DFT results

Li3AsO4 (space group Pmn21) by DFT (r2SCAN) → √⟨u_a²⟩ of Li at 298 K 0.103 Å, RMS atomic displacement (Li, b axis, 298 K) 0.104 Å, 298 K rms displacement ⟨u_c²⟩^(1/2) of lithium atoms 0.109 Å, √⟨u_a²⟩ of As at 298 K 0.071 Å, RMS atomic displacement (As, b axis, 298 K) 0.070 Å, 298 K rms displacement ⟨u_c²⟩^(1/2) of arsenic atoms 0.072 Å
orthorhombic La₃FeO₇ (space group Cmcm) by r²SCAN+U → √⟨u_a²⟩ of La at 298 K 0.077 Å, RMS atomic displacement (La, b axis, 298 K) 0.112 Å, 298 K rms displacement ⟨u_c²⟩^(1/2) of lanthanum atoms 0.078 Å, √⟨u_a²⟩ of Fe at 298 K 0.067 Å, RMS atomic displacement (Fe, b axis, 298 K) 0.073 Å, 298 K rms displacement ⟨u_c²⟩^(1/2) of iron atoms 0.069 Å
orthorhombic NaHF₂ (sodium hydrogen difluoride) (space group Pnnm) by DFT (r2SCAN) → √⟨u_a²⟩ of F at 298 K 0.129 Å, RMS atomic displacement (F, b axis, 298 K) 0.139 Å, 298 K rms displacement ⟨u_c²⟩^(1/2) of fluorine atoms 0.156 Å
orthorhombic Ba₂MgSbAs (space group Cmc2₁) by r²SCAN+rVV10 → √⟨u_a²⟩ of Sb at 298 K 0.095 Å, RMS atomic displacement (Sb, b axis, 298 K) 0.103 Å, 298 K rms displacement ⟨u_c²⟩^(1/2) of antimony atoms 0.142 Å, √⟨u_a²⟩ of As at 298 K 0.098 Å, RMS atomic displacement (As, b axis, 298 K) 0.114 Å, 298 K rms displacement ⟨u_c²⟩^(1/2) of arsenic atoms 0.100 Å
orthorhombic Hf₃B₄ (space group Immm) by DFT (r2SCAN) → √⟨u_a²⟩ of Hf at 298 K 0.045 Å, RMS atomic displacement (Hf, b axis, 298 K) 0.047 Å, 298 K rms displacement ⟨u_c²⟩^(1/2) of hafnium atoms 0.045 Å, √⟨u_a²⟩ of B at 298 K 0.059 Å, RMS atomic displacement (B, b axis, 298 K) 0.062 Å, 298 K rms displacement ⟨u_c²⟩^(1/2) of boron atoms 0.064 Å
CuCr3(PO4)4 (space group Pm) by r²SCAN+U → √⟨u_a²⟩ of P at 298 K 0.064 Å, RMS atomic displacement (P, b axis, 298 K) 0.062 Å, 298 K rms displacement ⟨u_c²⟩^(1/2) of phosphorus atoms 0.057 Å, √⟨u_a²⟩ of O at 298 K 0.077 Å, RMS atomic displacement (O, b axis, 298 K) 0.081 Å, 298 K rms displacement ⟨u_c²⟩^(1/2) of oxygen atoms 0.076 Å
triclinic Li₃Ga(BO₃)₂ (space group P1̄) by DFT (r2SCAN) → √⟨u_a²⟩ of B at 298 K 0.074 Å, RMS atomic displacement (B, b axis, 298 K) 0.089 Å, 298 K rms displacement ⟨u_c²⟩^(1/2) of boron atoms 0.085 Å, √⟨u_a²⟩ of O at 298 K 0.082 Å, RMS atomic displacement (O, b axis, 298 K) 0.107 Å, 298 K rms displacement ⟨u_c²⟩^(1/2) of oxygen atoms 0.101 Å
Cs4KLiGa2F12 (space group R-3m) by DFT (r2SCAN) → 298 K rms displacement ⟨u_c²⟩^(1/2) of cesium atoms 0.151 Å, rms displacement of Cs perpendicular to c at 298 K 0.131 Å, 298 K rms displacement ⟨u_c²⟩^(1/2) of potassium atoms 0.110 Å, rms displacement of K perpendicular to c at 298 K 0.112 Å, 298 K rms displacement ⟨u_c²⟩^(1/2) of lithium atoms 0.114 Å, rms displacement of Li perpendicular to c at 298 K 0.155 Å
hexagonal Gd2O2S (space group P-3m1) by DFT (r2SCAN) → 298 K rms displacement ⟨u_c²⟩^(1/2) of gadolinium atoms 0.065 Å, rms displacement of Gd perpendicular to c at 298 K 0.062 Å, 298 K rms displacement ⟨u_c²⟩^(1/2) of oxygen atoms 0.075 Å, rms displacement of O perpendicular to c at 298 K 0.075 Å, 298 K rms displacement ⟨u_c²⟩^(1/2) of sulfur atoms 0.071 Å, rms displacement of S perpendicular to c at 298 K 0.076 Å
monoclinic Cu(OH)F (copper hydroxide fluoride) (space group P2₁/c) by r²SCAN+rVV10 → √⟨u_a²⟩ of Cu at 298 K 0.100 Å, RMS atomic displacement (Cu, b axis, 298 K) 0.090 Å, 298 K rms displacement ⟨u_c²⟩^(1/2) of copper atoms 0.086 Å, √⟨u_a²⟩ of O at 298 K 0.095 Å, RMS atomic displacement (O, b axis, 298 K) 0.096 Å, 298 K rms displacement ⟨u_c²⟩^(1/2) of oxygen atoms 0.094 Å
trigonal Ba₃Mg₂Cu₂P₄ (space group P3̄m1) by DFT (r2SCAN) → 298 K rms displacement ⟨u_c²⟩^(1/2) of barium atoms 0.095 Å, rms displacement of Ba perpendicular to c at 298 K 0.094 Å, 298 K rms displacement ⟨u_c²⟩^(1/2) of magnesium atoms 0.090 Å, rms displacement of Mg perpendicular to c at 298 K 0.094 Å, 298 K rms displacement ⟨u_c²⟩^(1/2) of copper atoms 0.095 Å, rms displacement of Cu perpendicular to c at 298 K 0.112 Å
tetragonal Eu₂Cu₆P₅ (space group I4/mmm) by DFT (r2SCAN) → 298 K rms displacement ⟨u_c²⟩^(1/2) of europium atoms 0.085 Å, rms displacement of Eu perpendicular to c at 298 K 0.075 Å, 298 K rms displacement ⟨u_c²⟩^(1/2) of copper atoms 0.095 Å, rms displacement of Cu perpendicular to c at 298 K 0.118 Å, 298 K rms displacement ⟨u_c²⟩^(1/2) of phosphorus atoms 0.082 Å, rms displacement of P perpendicular to c at 298 K 0.086 Å
monoclinic Ni₂FeSe₄ (space group C2/m) by DFT (r2SCAN) → √⟨u_a²⟩ of Ni at 298 K 0.096 Å, RMS atomic displacement (Ni, b axis, 298 K) 0.085 Å, 298 K rms displacement ⟨u_c²⟩^(1/2) of nickel atoms 0.083 Å, √⟨u_a²⟩ of Fe at 298 K 0.100 Å, RMS atomic displacement (Fe, b axis, 298 K) 0.113 Å, 298 K rms displacement ⟨u_c²⟩^(1/2) of iron atoms 0.110 Å
monoclinic Bi₂(SeO₃)₃ (bismuth selenite) (space group P2₁/c) by DFT (r2SCAN) → √⟨u_a²⟩ of Bi at 298 K 0.101 Å, RMS atomic displacement (Bi, b axis, 298 K) 0.097 Å, 298 K rms displacement ⟨u_c²⟩^(1/2) of bismuth atoms 0.108 Å, √⟨u_a²⟩ of Se at 298 K 0.099 Å, RMS atomic displacement (Se, b axis, 298 K) 0.102 Å, 298 K rms displacement ⟨u_c²⟩^(1/2) of selenium atoms 0.103 Å
triclinic Ti₄O₇ (tetratitanium heptoxide) (space group P1) by r²SCAN+U → √⟨u_a²⟩ of Ti at 298 K 0.065 Å, RMS atomic displacement (Ti, b axis, 298 K) 0.067 Å, 298 K rms displacement ⟨u_c²⟩^(1/2) of titanium atoms 0.066 Å, √⟨u_a²⟩ of O at 298 K 0.075 Å, RMS atomic displacement (O, b axis, 298 K) 0.075 Å, 298 K rms displacement ⟨u_c²⟩^(1/2) of oxygen atoms 0.076 Å
betaII-lithium zinc silicate by DFT (r2SCAN) → √⟨u_a²⟩ of Si at 298 K 0.063 Å, RMS atomic displacement (Si, b axis, 298 K) 0.067 Å, 298 K rms displacement ⟨u_c²⟩^(1/2) of silicon atoms 0.067 Å, √⟨u_a²⟩ of O at 298 K 0.078 Å, RMS atomic displacement (O, b axis, 298 K) 0.079 Å, 298 K rms displacement ⟨u_c²⟩^(1/2) of oxygen atoms 0.081 Å
monoclinic Ba₃Mn₂V₄O₁₄F₂ (space group C2/m) by r²SCAN+U → √⟨u_a²⟩ of V at 298 K 0.086 Å, RMS atomic displacement (V, b axis, 298 K) 0.083 Å, 298 K rms displacement ⟨u_c²⟩^(1/2) of vanadium atoms 0.084 Å, √⟨u_a²⟩ of O at 298 K 0.111 Å, RMS atomic displacement (O, b axis, 298 K) 0.115 Å, 298 K rms displacement ⟨u_c²⟩^(1/2) of oxygen atoms 0.106 Å
monoclinic wolframite scandium niobate by DFT (r2SCAN) → √⟨u_a²⟩ of O at 298 K 0.078 Å, RMS atomic displacement (O, b axis, 298 K) 0.079 Å, 298 K rms displacement ⟨u_c²⟩^(1/2) of oxygen atoms 0.078 Å
HgO2 (space group C2/m) by r²SCAN+rVV10 → √⟨u_a²⟩ of Hg at 298 K 0.149 Å, RMS atomic displacement (Hg, b axis, 298 K) 0.137 Å, 298 K rms displacement ⟨u_c²⟩^(1/2) of mercury atoms 0.141 Å, √⟨u_a²⟩ of O at 298 K 0.145 Å, RMS atomic displacement (O, b axis, 298 K) 0.187 Å, 298 K rms displacement ⟨u_c²⟩^(1/2) of oxygen atoms 0.137 Å
triclinic Li₃BP₂O₈ (space group P1̄) by DFT (r2SCAN) → √⟨u_a²⟩ of P at 298 K 0.076 Å, RMS atomic displacement (P, b axis, 298 K) 0.070 Å, 298 K rms displacement ⟨u_c²⟩^(1/2) of phosphorus atoms 0.074 Å, √⟨u_a²⟩ of O at 298 K 0.095 Å, RMS atomic displacement (O, b axis, 298 K) 0.092 Å, 298 K rms displacement ⟨u_c²⟩^(1/2) of oxygen atoms 0.093 Å
CsFe2Se3 (space group Cmcm) by r²SCAN+rVV10 → √⟨u_a²⟩ of Se at 298 K 0.132 Å, RMS atomic displacement (Se, b axis, 298 K) 0.145 Å, 298 K rms displacement ⟨u_c²⟩^(1/2) of selenium atoms 0.113 Å
trigonal Pt₂In₃ (space group P3̄m1) by DFT (r2SCAN) → 298 K rms displacement ⟨u_c²⟩^(1/2) of platinum atoms 0.081 Å, rms displacement of Pt perpendicular to c at 298 K 0.094 Å, 298 K rms displacement ⟨u_c²⟩^(1/2) of indium atoms 0.086 Å, rms displacement of In perpendicular to c at 298 K 0.091 Å
Zr2Ga (space group I4/mcm) by DFT (r2SCAN) → 298 K rms displacement ⟨u_c²⟩^(1/2) of zirconium atoms 0.077 Å, rms displacement of Zr perpendicular to c at 298 K 0.075 Å, 298 K rms displacement ⟨u_c²⟩^(1/2) of gallium atoms 0.075 Å, rms displacement of Ga perpendicular to c at 298 K 0.078 Å
LaNiSn2 (space group Cmcm) by DFT (r2SCAN) → √⟨u_a²⟩ of Sn at 298 K 0.106 Å, RMS atomic displacement (Sn, b axis, 298 K) 0.087 Å, 298 K rms displacement ⟨u_c²⟩^(1/2) of tin atoms 0.080 Å